First-principles data

With r2SCAN with HSE06 band edges, we obtain for an oxygen monovacancy in orthorhombic Sc2W3O12 (Wyckoff position 8d at (0.24, 0.32, 0.49)) a zero-phonon energy for hole capture at a centre of charge +1 of 3.56 eV, a relaxation energy E_rel (hole capture, initial charge +1) of 1.58 eV, a mean phonon energy E_ph for capture of a hole by the +1 charge state of 71 meV, a crossing-point barrier for nonradiative multiphonon hole capture by the center in charge state +1 of 0.61 eV, a peak emission energy E_em for hole capture at charge +1 (if radiative) of 1.97 eV and an emission bandwidth at room temperature for hole capture by a center of charge +1 of 0.84 eV.

With r2SCAN+rVV10 with HSE06 band edges, we obtain for an iodine substitutional on selenium in CsGaSe3 (P2_1/c) (4e site (0.5, 0.67, 0.69)) (remark: further charges may be stable) a zero-phonon line for electron capture in charge state +1 of 1.42 eV and a classical CC-diagram barrier to nonradiative electron trapping by a defect of charge +1 of 0.03 eV.

With r2SCAN with HSE06 band edges, we obtain for a hafnium substitutional on yttrium in beta-Y(BH4)3 a zero-phonon energy for hole capture at a centre of charge 0 of 4.69 eV, a relaxation energy E_rel (hole capture, initial charge 0) of 0.54 eV, a mean phonon energy E_ph for capture of a hole by the 0 charge state of 125 meV, a lower-bound Huang-Rhys factor for capture of a hole by the defect with charge 0 of 4.3, a crossing-point barrier for nonradiative multiphonon hole capture by the center in charge state 0 of 8.00 eV and a peak emission energy E_em for hole capture at charge 0 (if radiative) of 4.15 eV.

With r2SCAN with HSE06 band edges, we obtain for N on O's site in Ca2SnO4 (Imma) (site 8h at 0 0.04 0.25) a zero-phonon energy for hole capture at a centre of charge -1 of 2.31 eV, a relaxation energy E_rel (hole capture, initial charge -1) of 0.96 eV, a mean phonon energy E_ph for capture of a hole by the -1 charge state of 53 meV, a lower-bound Huang-Rhys factor for capture of a hole by the defect with charge -1 of 18.1, a crossing-point barrier for nonradiative multiphonon hole capture by the center in charge state -1 of 0.48 eV and a peak emission energy E_em for hole capture at charge -1 (if radiative) of 1.35 eV.

Calculations on an oxygen substitutional on arsenic in ZnGaAsS (R3m) with r2SCAN with HSE06 band edges yield a zero-phonon energy for hole capture at a centre of charge -1 of 1.02 eV, a relaxation energy E_rel (hole capture, initial charge -1) of 0.76 eV, a mean phonon energy E_ph for capture of a hole by the -1 charge state of 22 meV, a lower-bound Huang-Rhys factor for capture of a hole by the defect with charge -1 of 34.9 and a crossing-point barrier for nonradiative multiphonon hole capture by the center in charge state -1 of 0.02 eV.

With r2SCAN with HSE06 band edges, we obtain for an oxygen monovacancy in Sr2MgGe2O7 (P-42_1m) (Wyckoff position 2c at (0, 0.5, 0.82)) (remark: further charges may be stable) a zero-phonon line for electron capture in charge state +1 of 3.72 eV, a Franck-Condon shift d_FC for capture of an electron by a center of charge +1 of 2.05 eV, a luminescence peak if a centre of charge +1 captures an electron radiatively of 1.67 eV and a free-to-bound emission linewidth at room temperature (electron capture in charge state +1) of 0.85 eV.

Calculations on a nickel substitutional on copper in chalcopyrite CuGaTe2 (I-42d) with r2SCAN+rVV10 with HSE06 band edges yield a zero-phonon energy for hole capture at a centre of charge -1 of 0.80 eV, a relaxation energy E_rel (hole capture, initial charge -1) of 0.10 eV, a mean phonon energy E_ph for capture of a hole by the -1 charge state of 15 meV, a lower-bound Huang-Rhys factor for capture of a hole by the defect with charge -1 of 6.6, a crossing-point barrier for nonradiative multiphonon hole capture by the center in charge state -1 of 1.22 eV and a peak emission energy E_em for hole capture at charge -1 (if radiative) of 0.70 eV.

Calculations on a beryllium substitutional on aluminum in α-Li3AlF6 with r2SCAN with HSE06 band edges (remark: further charges may be stable) yield a zero-phonon line for electron capture in charge state 0 of 6.72 eV, a Franck-Condon shift d_FC for capture of an electron by a center of charge 0 of 2.26 eV, a mean phonon energy ħω for electron capture at q = 0 of 55 meV, a lower-bound Huang-Rhys factor for capture of an electron by the defect with charge 0 of 40.7, a classical CC-diagram barrier to nonradiative electron trapping by a defect of charge 0 of 2.20 eV and a luminescence peak if a centre of charge 0 captures an electron radiatively of 4.46 eV.

With r2SCAN with HSE06 band edges, we obtain for interstitial H in chalcopyrite CuAlS2 (I-42d) (remark: further charges may be stable) a zero-phonon line for electron capture in charge state +1 of 1.78 eV and a Franck-Condon shift d_FC for capture of an electron by a center of charge +1 of 1.67 eV.

With r2SCAN with HSE06 band edges, we obtain for S on N's site in Hf3O3N2 (Cm) (site 2a at 0.82 0 0.06) a zero-phonon energy for hole capture at a centre of charge 0 of 3.80 eV, a relaxation energy E_rel (hole capture, initial charge 0) of 0.96 eV, a mean phonon energy E_ph for capture of a hole by the 0 charge state of 51 meV, a lower-bound Huang-Rhys factor for capture of a hole by the defect with charge 0 of 18.8, a crossing-point barrier for nonradiative multiphonon hole capture by the center in charge state 0 of 2.11 eV and a peak emission energy E_em for hole capture at charge 0 (if radiative) of 2.84 eV.

Calculations on Cr on Cu's site in Cu2Al2Te3Se (C2) with r2SCAN+rVV10 with HSE06 band edges yield a zero-phonon line for electron capture in charge state +1 of 1.46 eV, a Franck-Condon shift d_FC for capture of an electron by a center of charge +1 of 0.12 eV, a mean phonon energy ħω for electron capture at q = +1 of 23 meV, a lower-bound Huang-Rhys factor for capture of an electron by the defect with charge +1 of 5.3, a classical CC-diagram barrier to nonradiative electron trapping by a defect of charge +1 of 3.68 eV and a luminescence peak if a centre of charge +1 captures an electron radiatively of 1.34 eV.

With DD-RSH-CAM, we obtain for chromium in an interstitial position in 4H-SiC a zero-phonon line for electron capture in charge state +2 of 1.79 eV, a Franck-Condon shift d_FC for capture of an electron by a center of charge +2 of 0.37 eV, a mean phonon energy ħω for electron capture at q = +2 of 96 meV, a lower-bound Huang-Rhys factor for capture of an electron by the defect with charge +2 of 3.9, a classical CC-diagram barrier to nonradiative electron trapping by a defect of charge +2 of 1.35 eV and a luminescence peak if a centre of charge +2 captures an electron radiatively of 1.42 eV.

Calculations on a boron substitutional on silicon in α-spodumene (LiAlSi2O6) with r2SCAN with HSE06 band edges (remark: further charges may be stable) yield a zero-phonon line for electron capture in charge state 0 of 5.77 eV, a Franck-Condon shift d_FC for capture of an electron by a center of charge 0 of 1.65 eV, a mean phonon energy ħω for electron capture at q = 0 of 89 meV, a lower-bound Huang-Rhys factor for capture of an electron by the defect with charge 0 of 18.6, a classical CC-diagram barrier to nonradiative electron trapping by a defect of charge 0 of 2.57 eV and a luminescence peak if a centre of charge 0 captures an electron radiatively of 4.12 eV.

With HSE06, we obtain for a copper substitutional on strontium in cubic perovskite SrTiO3 (remark: The perfect crystal gains by a distortion that a defect or a carrier set off in another calculation, so it is probably unstable at 0 K, and these numbers are for the undistorted form) a zero-phonon line for electron capture in charge state +1 of 2.39 eV, a Franck-Condon shift d_FC for capture of an electron by a center of charge +1 of 1.13 eV, a mean phonon energy ħω for electron capture at q = +1 of 75 meV, a lower-bound Huang-Rhys factor for capture of an electron by the defect with charge +1 of 15.2, a classical CC-diagram barrier to nonradiative electron trapping by a defect of charge +1 of 0.35 eV and a luminescence peak if a centre of charge +1 captures an electron radiatively of 1.25 eV.

With r2SCAN with HSE06 band edges, we obtain for a cobalt-on-niobium antisite defect in CoNbO4 (C2/m) a zero-phonon energy for hole capture at a centre of charge -2 of 2.39 eV, a relaxation energy E_rel (hole capture, initial charge -2) of 0.61 eV, a mean phonon energy E_ph for capture of a hole by the -2 charge state of 34 meV, a lower-bound Huang-Rhys factor for capture of a hole by the defect with charge -2 of 17.8, a crossing-point barrier for nonradiative multiphonon hole capture by the center in charge state -2 of 1.31 eV and a peak emission energy E_em for hole capture at charge -2 (if radiative) of 1.79 eV.

With r2SCAN with HSE06 band edges, we obtain for an oxygen monovacancy in Cd3(AsO4)2 (P2_1/c) (4e site (0.12, 0.56, 0.11)) (remark: further charges may be stable) a zero-phonon line for electron capture in charge state +1 of 1.83 eV, a Franck-Condon shift d_FC for capture of an electron by a center of charge +1 of 1.19 eV, a mean phonon energy ħω for electron capture at q = +1 of 41 meV, a lower-bound Huang-Rhys factor for capture of an electron by the defect with charge +1 of 28.7, a classical CC-diagram barrier to nonradiative electron trapping by a defect of charge +1 of 0.09 eV and a luminescence peak if a centre of charge +1 captures an electron radiatively of 0.64 eV.

Calculations on an arsenic-on-indium antisite defect in luzonite-type In0.75Ga0.25As (P-43m) with r2SCAN+rVV10 with HSE06 band edges (remark: further charges may be stable) yield a zero-phonon energy for hole capture at a centre of charge +1 of 0.32 eV, a relaxation energy E_rel (hole capture, initial charge +1) of 0.14 eV, a mean phonon energy E_ph for capture of a hole by the +1 charge state of 21 meV, a lower-bound Huang-Rhys factor for capture of a hole by the defect with charge +1 of 6.5 and a crossing-point barrier for nonradiative multiphonon hole capture by the center in charge state +1 of 0.06 eV.

Calculations on an erbium substitutional on gold in K5AuP2 (P6_3/mmc) with r2SCAN+rVV10 with HSE06 band edges yield a zero-phonon energy for hole capture at a centre of charge 0 of 0.76 eV, a relaxation energy E_rel (hole capture, initial charge 0) of 0.77 eV, a mean phonon energy E_ph for capture of a hole by the 0 charge state of 5 meV, a lower-bound Huang-Rhys factor for capture of a hole by the defect with charge 0 of 146.6 and a crossing-point barrier for nonradiative multiphonon hole capture by the center in charge state 0 of 0.00 eV.

With r2SCAN with HSE06 band edges, we obtain for a molybdenum monovacancy in wolframite-type MgMoO4 a zero-phonon energy for hole capture at a centre of charge -2 of 2.80 eV, a relaxation energy E_rel (hole capture, initial charge -2) of 1.34 eV, a mean phonon energy E_ph for capture of a hole by the -2 charge state of 29 meV, a lower-bound Huang-Rhys factor for capture of a hole by the defect with charge -2 of 46.4, a crossing-point barrier for nonradiative multiphonon hole capture by the center in charge state -2 of 0.40 eV and a peak emission energy E_em for hole capture at charge -2 (if radiative) of 1.46 eV.

Calculations on interstitial H in KNaTe (Pnma) with r2SCAN+rVV10 with HSE06 band edges yield a zero-phonon energy for hole capture at a centre of charge -1 of 1.50 eV, a relaxation energy E_rel (hole capture, initial charge -1) of 0.72 eV, a mean phonon energy E_ph for capture of a hole by the -1 charge state of 20 meV, a lower-bound Huang-Rhys factor for capture of a hole by the defect with charge -1 of 36.7, a crossing-point barrier for nonradiative multiphonon hole capture by the center in charge state -1 of 0.21 eV and a peak emission energy E_em for hole capture at charge -1 (if radiative) of 0.78 eV.

Calculations on a tantalum substitutional on titanium in ZnTiF6 (R-3) with r2SCAN with HSE06 band edges (remark: further charges may be stable; Its formation energy is below zero at every Fermi level, so either the crystal takes up this defect in bulk, or a competing phase that would limit it isn't listed) yield a zero-phonon energy for hole capture at a centre of charge 0 of 4.91 eV, a relaxation energy E_rel (hole capture, initial charge 0) of 1.14 eV, a mean phonon energy E_ph for capture of a hole by the 0 charge state of 66 meV, a lower-bound Huang-Rhys factor for capture of a hole by the defect with charge 0 of 17.3, a crossing-point barrier for nonradiative multiphonon hole capture by the center in charge state 0 of 3.10 eV and a peak emission energy E_em for hole capture at charge 0 (if radiative) of 3.76 eV.

Calculations on a magnesium substitutional on gallium in ordered Ga0.5Al1.5O3 (P-1) with r2SCAN with HSE06 band edges (remark: further charges may be stable) yield a zero-phonon line for electron capture in charge state 0 of 4.08 eV, a Franck-Condon shift d_FC for capture of an electron by a center of charge 0 of 1.31 eV, a mean phonon energy ħω for electron capture at q = 0 of 73 meV, a lower-bound Huang-Rhys factor for capture of an electron by the defect with charge 0 of 18.0, a classical CC-diagram barrier to nonradiative electron trapping by a defect of charge 0 of 1.46 eV and a luminescence peak if a centre of charge 0 captures an electron radiatively of 2.76 eV.

Calculations on an indium monovacancy in InGeO3 (P-31m) with r2SCAN with HSE06 band edges (remark: further charges may be stable) yield a zero-phonon line for electron capture in charge state 0 of 1.59 eV, a Franck-Condon shift d_FC for capture of an electron by a center of charge 0 of 1.03 eV, a mean phonon energy ħω for electron capture at q = 0 of 50 meV, a lower-bound Huang-Rhys factor for capture of an electron by the defect with charge 0 of 20.5 and a classical CC-diagram barrier to nonradiative electron trapping by a defect of charge 0 of 0.08 eV.

With r2SCAN+rVV10 with HSE06 band edges, we obtain for a nitrogen substitutional on oxygen in Bi6WO12 (R-3) (18f site at (0.04, 0.17, 0.88)) a zero-phonon line for electron capture in charge state 0 of 2.69 eV, a Franck-Condon shift d_FC for capture of an electron by a center of charge 0 of 1.03 eV, a mean phonon energy ħω for electron capture at q = 0 of 43 meV, a lower-bound Huang-Rhys factor for capture of an electron by the defect with charge 0 of 23.8, a classical CC-diagram barrier to nonradiative electron trapping by a defect of charge 0 of 0.67 eV and a luminescence peak if a centre of charge 0 captures an electron radiatively of 1.66 eV.